Formula & Symmetry & Theory & Bulk modulus B0 [GPa] \\
\hline
Sc4Nb5C4N5 & P-3m1 & r²SCAN & 265 \\